alpha-NaAlO$_{2}$ was studied in r2SCAN meta-GGA, where its cell volume V (hexagonal axes) equals 112.7 Å³ and its number of atoms in the cell equals 12.